DFT (PBE) predicts that InTe [Pnnm] has a unit cell volume of 269.3 Å³ and a number of formula units Z of 4.

r2SCAN meta-GGA predicts that orthorhombic CaZrO$_3$ [Pnma] has a unit cell volume (20 atoms) of 258.0 Å³ and a volume per atom of 12.90 Å³.

revPBE predicts that CaMg$_4$Mn [P$\bar{6}$m2] has a unit cell volume of 302.8 Å³ and a number of formula units Z of 2.

r2SCAN meta-GGA gives BaPtPb$_3$ [I4mm] a unit cell volume (10 atoms) of 300.5 Å³ and a volume per atom of 30.05 Å³.

PBE+U gives LiFeS$_2$O$_8$ [P2$_1$] a volume of the unit cell (24 atoms) of 284.2 Å³.

SevenNet-0 (machine-learned potential) predicts that Hf3Zr3Ir4Cu2 [C2/m] (remark: doubtful: it relaxed to a cell whose proportions differ from the given one's by over 8%) has a unit cell volume of 427.8 Å³ and a number of formula units Z of 2.

DFT (PBE) predicts that NbW$_2$ [I4/mmm] has a unit cell volume (Z = 2) of 100.2 Å³ and a volume per atom of 16.71 Å³.

DFT (PBEsol) predicts that Li$_4$CuBr$_5$ [R3m] has a volume of the conventional unit cell (hexagonal axes) of 712.4 Å³ and a number of formula units Z of 3.

r2SCAN meta-GGA gives TiTaH$_3$ [Cmme] a conventional cell volume of 170.2 Å³, a number of atoms in the cell of 20 and a volume per atom of 8.510 Å³.

r2SCAN+U predicts that Mn$_4$FeCr$_3$F$_{20}$ [P$\bar{1}$] has a conventional cell volume of 360.4 Å³ and a number of formula units Z of 1.

r2SCAN+D3(BJ) predicts that HfS$_2$ [Fd$\bar{3}$m] has a cell volume (Z = 16) of 1077 Å³.

r2SCAN meta-GGA gives Sc$_3$In$_3$Sb$_2$Te$_4$ [P$\bar{1}$] a unit cell volume (12 atoms) of 352.1 Å³.

HISS gives PtNi$_2$Ga [P4/mmm] (remark: doubtful: it relaxed to a cell whose proportions differ from the given one's by over 8%) a unit-cell volume (4 atoms) of 52.82 Å³.

HSE06 hybrid DFT predicts that La2AlVO6 [C2/m] has a unit-cell volume of 228.6 Å³, a number of atoms in the cell of 20 and a volume per atom of 11.43 Å³.

DFT (PBEsol) gives K$_2$AgAuTe$_2$ [P$\bar{6}$m2] a volume of the unit cell (Z = 1) of 184.7 Å³.

MS2 predicts that HfTaAsP [P6$_3$mc] has a unit cell volume of 139.6 Å³ and a number of formula units Z of 2.

DFT (PBE) gives HfSTe [R3m] a volume of the conventional unit cell (hexagonal axes) of 264.4 Å³, a number of atoms in the cell of 9 and a volume per atom of 29.38 Å³.

r2SCAN meta-GGA predicts that LiTlS$_2$ [Pna2$_1$] has a unit cell volume (16 atoms) of 381.6 Å³ and a volume per atom of 23.85 Å³.

r2SCAN meta-GGA predicts that rutile ZnF2 [P42/mnm] has a unit cell volume (Z = 2) of 69.55 Å³ and a volume per atom of 11.59 Å³.

r2SCAN+rVV10 gives RbAg$_3$Te$_2$ [C2/m] a conventional cell volume of 676.1 Å³ and a number of formula units Z of 4.

r2SCAN+rVV10 predicts that As2SSeTe [P2/m, no. 10] has a cell volume V (10 atoms) of 239.4 Å³ and a volume per atom of 23.94 Å³.

r2SCAN meta-GGA predicts that Zr$_5$Ni$_3$ [P$\bar{4}$m2] has a volume of the unit cell (Z = 1) of 142.3 Å³.

r2SCAN meta-GGA gives GaAlS3 [Pnma] a unit cell volume of 417.6 Å³ and a number of formula units Z of 4.

PET-OMat-S+D3(BJ) (machine-learned potential) predicts that Cs$_3$WO$_3$F$_3$ [R3] has a cell volume (hexagonal axes, Z = 3) of 661.6 Å³.

vdW-DF-C09 gives K$_2$TaNbO$_6$ [P4mm] a conventional cell volume (10 atoms) of 127.2 Å³.

DFT (PBEsol) predicts that NbMo$_6$ [R$\bar{3}$m] has a cell volume V (hexagonal axes, 21 atoms) of 326.7 Å³.

r2SCAN+U predicts that Ni$_2$PuO$_6$ [Pnnm] has a unit cell volume (18 atoms) of 203.0 Å³ and a volume per atom of 11.28 Å³.

r2SCAN meta-GGA gives NiPd$_6$Se$_4$ [P2$_1$2$_1$2] a volume of the unit cell of 378.0 Å³ and a number of atoms in the cell of 22.

r2SCAN meta-GGA gives Cr2Ga3Si [C2/m] a conventional cell volume of 1475 Å³ and a number of formula units Z of 16.

r2SCAN+rVV10 gives Pb$_5$Bi$_2$Te$_2$Se$_6$ [P$\bar{3}$m1] a conventional cell volume of 454.3 Å³ and a number of atoms in the cell of 15.

r2SCAN meta-GGA predicts that Zr$_3$NiSi$_3$ [Cmcm] has a unit cell volume of 459.8 Å³ and a number of atoms in the cell of 28.

r2SCAN meta-GGA gives PtCo$_2$Si$_6$ [P$\bar{3}$m1] a volume of the unit cell (9 atoms) of 122.0 Å³.